## FeSiZr (P4/nmm)
DFT (r2SCAN) results
unit-cell volume (6 atoms): 91.78 Å³
volume per atom: 15.30 Å³

## Cu4Ge (I4/m)
HSEsol results
unit-cell volume (Z = 2): 120.7 Å³
volume per atom: 12.07 Å³

## B4Nd2Ni5 (C2/m)
DFT (PBE) results
unit-cell volume (22 atoms): 274.3 Å³

## F9Li2NpTl3 (P-3m1)
DFT (r2SCAN) results
unit-cell volume: 232.8 Å³
number of formula units Z: 1

## cubic HfO3Sr
MACE-MPA-0 (machine-learned potential) results
unit-cell volume: 70.98 Å³
number of formula units Z: 1

## NbSb2W (P-6m2)
rSCAN results
unit-cell volume: 81.63 Å³
number of atoms in the cell: 4

## Ga2Ge7 (Pmna)
DFT (r2SCAN) results
unit-cell volume: 1606 Å³
number of atoms in the cell: 72

## CrKP2S3Se4 (C2)
r2SCAN+rVV10 results
unit-cell volume: 551.5 Å³
number of formula units Z: 2

## SrRuO3 (Pnma)
MACE-MPA-0 (machine-learned potential) results
unit-cell volume (20 atoms): 250.9 Å³
volume per atom: 12.54 Å³

## AsInS3 (Cmc21)
rev-vdW-DF2 results
unit-cell volume (Z = 4): 438.8 Å³
volume per atom: 21.94 Å³

## CNb6P2 (P21/c)
DFT (r2SCAN) results
unit-cell volume: 276.8 Å³
number of atoms in the cell: 18

## Sc3Pd2Ag (P4/mmm)
MACE-MPA-0 (machine-learned potential) results
unit-cell volume: 113.6 Å³
number of formula units Z: 1

## diamond cubic Si
Tersoff (force field) results
unit-cell volume (8 atoms): 160.0 Å³

## CuAu-I ordered As2GaIn (P-4m2)
DFT (PBE) results
unit-cell volume: 106.5 Å³
number of atoms in the cell: 4

## As4Cu12S13 (I-43m)
DFT (r2SCAN) results
unit-cell volume: 1045 Å³
number of atoms in the cell: 58

## CdO6V2 (Amm2)
hybrid DFT (HSE06) results
unit-cell volume (Z = 2): 310.3 Å³

## AlPS (Pnma)
DFT (r2SCAN) results
unit-cell volume: 537.4 Å³
number of atoms in the cell: 24
volume per atom: 22.39 Å³

## As2LaMg2 (P-3m1)
DFT (PBEsol) results
unit-cell volume: 117.8 Å³
number of formula units Z: 1
volume per atom: 23.56 Å³

## O5Sr2Y2 (Pnma)
DFT (r2SCAN) results
unit-cell volume: 609.5 Å³
number of formula units Z: 4
volume per atom: 16.93 Å³

## BrFMg (P63/mmc)
CHGNet 0.3.0 (machine-learned potential) results
unit-cell volume (Z = 2): 139.3 Å³
volume per atom: 23.21 Å³

## ZrPd2Ag (I4/mmm)
hybrid DFT (HSE06) results
unit-cell volume: 133.3 Å³
number of atoms in the cell: 8
volume per atom: 16.66 Å³

## B2 CoFe
BEEF-vdW results
unit-cell volume: 23.19 Å³
number of atoms in the cell: 2

## Ge2LaMgMn (I-4m2)
DFT (r2SCAN) results
unit-cell volume: 209.2 Å³
number of atoms in the cell: 10

## TiW3 (Fm-3m)
EAM (force field) results
unit-cell volume: 261.3 Å³
number of formula units Z: 4

## CaIrSn (P4/nmm)
DFT (PBEsol) results
unit-cell volume (6 atoms): 135.2 Å³

## Al2As3Ga (P3m1)
DFT (r2SCAN) results
unit-cell volume (12 atoms): 273.9 Å³

## KMoPb4Sn10Te16 (P4/mmm)
r2SCAN+rVV10 results
unit-cell volume (32 atoms): 1035 Å³

## MgNb2O5 (Cmcm)
SG4 results
unit-cell volume (Z = 4): 392.8 Å³

## Ru5SiTa2 (Pbam)
DFT (r2SCAN) results
unit-cell volume: 228.3 Å³
number of formula units Z: 2

## C4Cu4LuY3 (I-42m)
PET-OMat-S (machine-learned potential) results
unit-cell volume (Z = 2): 376.9 Å³

## Se (Pm-3m)
DFT (r2SCAN) results
unit-cell volume (1 atom): 22.29 Å³

## Hg3SeTe2 (C222)
DFT (PBE) results
unit-cell volume (12 atoms): 372.6 Å³